With DFT-r2SCAN, we obtain for CrTeS (F-43m, cubic) a density of 5.18 g/cm³.
Calculations on ordered Hf0.5Zr1.5N (Amm2, orthorhombic) with DFT-r2SCAN yield a density of 8.34 g/cm³, an energy above competing phases of 3 meV/atom, a cohesive energy of 6.88 eV/atom and a states at Fermi level of 0.42 per eV per atom.
Calculations on LiSrRhF6 (P312) with DFT-r2SCAN yield a density of 4.155 g/cm³, a mean distance to the nearest neighbour of 2.037 Å, a lattice constant a of 5.215 Å, a lattice constant c of 5.284 Å and a mean distance from the Li site to its 6 nearest neighbours of 2.034 Å.
With DFT-r2SCAN, we obtain for LiCa5Ag5Sn (Imm2, orthorhombic) a density of 4.967 g/cm³, a mean distance to the nearest neighbour of 3.003 Å, a lattice constant a of 5.114 Å, a lattice constant b of 15.54 Å, a lattice constant c of 7.282 Å and a mean distance from the Ag site to its first shell of neighbours of 3.234 Å.
Calculations on Zr4AuIn3 (P4/mmm, tetragonal) with DFT-r2SCAN yield a density of 8.83 g/cm³, an energy above competing phases of 9 meV/atom, a cohesive energy of 4.64 eV/atom and a states at Fermi level of 0.57 per eV per atom.
Calculations on rock-salt GeS (Fm-3m) with DFT-r2SCAN yield a density of 4.429 g/cm³, a mean distance to the nearest neighbour of 2.697 Å, a lattice constant a of 5.395 Å and a mean distance from the S site to its 6 nearest neighbours of 2.697 Å. In experiments on GeS (amorphous), the density is 3.31 g/cm³.
Calculations on La6P5 (C2/m, monoclinic) with DFT-r2SCAN yield a density of 4.98 g/cm³, an energy above competing phases of -15 meV/atom, a cohesive energy of 5.36 eV/atom and a states at Fermi level of 0.42 per eV per atom.
With DFT-r2SCAN, we obtain for Fe3Co (Cmmm) a density of 8.18 g/cm³.
With r²SCAN+rVV10, we obtain for Na3AlSe3 (P21/c, monoclinic) a density of 3.22 g/cm³, an energy above competing phases of -20 meV/atom and a cohesive energy of 3.46 eV/atom.
Calculations on Th2Rh2Hg (P4/mbm) with DFT-r2SCAN yield a density of 12.82 g/cm³, an energy above competing phases of 9 meV/atom, a cohesive energy of 5.50 eV/atom and a states at Fermi level of 0.58 per eV per atom.
With DFT-r2SCAN, we obtain for amorphous Co86B7Zr7 (remark: a learned potential made the glass) a density of 8.50 g/cm³.
With r²SCAN+rVV10, we obtain for Na3V2Mn2H12 (P-4, tetragonal) a density of 2.48 g/cm³, an energy above competing phases of 105 meV/atom, a cohesive energy of 2.66 eV/atom and a states at Fermi level of 0.29 per eV per atom.